Simulation summary

At the r2SCAN+rVV10 level, Be2CON2 (Pnma) shows a volume of the conventional unit cell (24 atoms) of 212.9 Å³. At the r²SCAN level, Pd$_2$SrGe (P6$_3$/mmc, No. 194) shows a unit cell volume of 174.2 Å³ and a number of formula units Z of 2. According to PBE, LiPd2Sn (Fm-3m) has a conventional cell volume of 256.2 Å³ and a number of formula units Z of 4. According to PET-OMat-S (machine-learned potential), MoNbN$_2$ (P$\bar{6}$m2, No. 187) has a volume of the conventional unit cell of 84.63 Å³ and a number of atoms in the cell of 8. At the r²SCAN level, Mn$_2$Mg$_3$N$_4$ (R$\bar{3}$m, No. 166) shows a unit cell volume (hexagonal axes) of 279.2 Å³, a number of formula units Z of 3 and a volume per atom of 10.34 Å³. According to EAM (force field), TaWCu2 (Pm) has a unit cell volume (Z = 1) of 59.12 Å³. At the PBEsol+D3(BJ) level, Al$_2$GaAs$_3$ (P3m1, No. 156) shows a unit-cell volume (Z = 1) of 134.2 Å³. At the r²SCAN level, BaVF7 (Pa-3) shows a volume of the unit cell of 918.7 Å³, a number of atoms in the cell of 72 and a volume per atom of 12.76 Å³. According to r²SCAN, cubic ZrCaF$_6$ (Fm$\bar{3}$m, No. 225) has a unit cell volume (32 atoms) of 621.4 Å³ and a volume per atom of 19.42 Å³. According to PBEsol, ZrTiN2 (P3m1) has a cell volume of 126.8 Å³, a number of atoms in the cell of 12 and a volume per atom of 10.57 Å³. According to WC, MgBa$_2$B$_2$S$_6$ (C2/m, No. 12) has a volume of the unit cell (Z = 2) of 482.4 Å³. At the AM05 level, AlLa$_3$ (I4/mmm, No. 139) shows a unit-cell volume of 230.9 Å³ and a number of formula units Z of 2. According to PBEsol, InYF$_6$ (R$\bar{3}$, No. 148) has a conventional cell volume (hexagonal axes) of 445.9 Å³, a number of formula units Z of 3 and a volume per atom of 18.58 Å³. At the PBEsol level, Pd$_3$Co$_5$ (Pmm2, No. 25) shows a cell volume V of 97.11 Å³ and a number of formula units Z of 1. According to LDA, Fe$_3$Mn$_2$ (C2/m, No. 12) has a cell volume V (10 atoms) of 98.08 Å³. According to PBEsol, CoCuAl (Imma) has a unit-cell volume of 146.3 Å³ and a number of atoms in the cell of 12. According to HSE06, InPt$_2$Sc (P4/mmm, No. 123) has a cell volume V of 70.40 Å³ and a number of formula units Z of 1. At the PBEsol level, Zn$_2$PBr (P$\bar{4}$m2, No. 115) shows a conventional cell volume of 91.00 Å³, a number of atoms in the cell of 4 and a volume per atom of 22.75 Å³. According to HSE03+SOC, MgZr3Ir2NiIn2 (Amm2) has a unit cell volume of 327.8 Å³ and a number of atoms in the cell of 18. According to PBEsol, Nb$_2$TaC$_3$ (P$\bar{6}$m2, No. 187) has a unit cell volume (12 atoms) of 154.9 Å³. According to PET-OMat-S (machine-learned potential), cubic ScK$_3$F$_6$ has a volume of the unit cell (Z = 4) of 752.0 Å³ and a volume per atom of 18.80 Å³. At the r²SCAN level, Chevrel-phase Mo$_6$YS$_8$ (R$\bar{3}$, No. 148) shows a unit cell volume (hexagonal axes) of 819.0 Å³ and a number of formula units Z of 3. At the r²SCAN level, Ta$_2$Ti$_2$O$_9$ (C2/m, No. 12) shows a conventional cell volume (26 atoms) of 369.2 Å³ and a volume per atom of 14.20 Å³. According to PET-OMAD-S+D3(BJ) (machine-learned potential), tetragonal NbNaO$_3$ (P4/mbm, No. 127) has a unit cell volume of 116.2 Å³ and a number of formula units Z of 2. According to PET-OMATPES (a learned potential that was trained on r2SCAN), at its own relaxed structure and not DFT's, B2 RhSc has a volume of the conventional unit cell (Z = 1) of 33.26 Å³ and a volume per atom of 16.63 Å³. At the GFN1-xTB (tight binding) level, Al$_3$PAs$_2$ (Cc, No. 9) shows a unit cell volume (Z = 4) of 515.8 Å³. According to PET-OMat (a learned potential that was trained on PBE), at its own relaxed structure and not DFT's, A15 Cr$_3$Si has a conventional cell volume of 91.92 Å³ and a number of formula units Z of 2. According to HISS, CuSc$_6$TeSe (P$\bar{6}$, No. 174) has a unit cell volume (9 atoms) of 189.0 Å³. At the rev-vdW-DF2 level, W$_4$S$_3$Te$_5$ (Cm, No. 8) shows a cell volume of 550.7 Å³, a number of formula units Z of 2 and a volume per atom of 22.95 Å³. According to r2SCAN+rVV10, PuU$_3$Tl$_3$Te$_8$ (R$\bar{3}$m, No. 166) has a unit cell volume (hexagonal axes) of 1673 Å³ and a number of atoms in the cell of 45. At the HSE06 level, MoNbHf$_4$N$_6$ (Amm2, No. 38) shows a volume of the unit cell (Z = 2) of 266.4 Å³. At the r2SCAN+rVV10 level, SnMgF$_6$ (Fm$\bar{3}$m, No. 225) shows a unit cell volume (Z = 4) of 484.8 Å³ and a volume per atom of 15.15 Å³.